r2SCAN run on VRbO₃ (space group Pbcm, No. 57) finished: cell volume (20 atoms) = 344.2 Å³, volume per atom = 17.21 Å³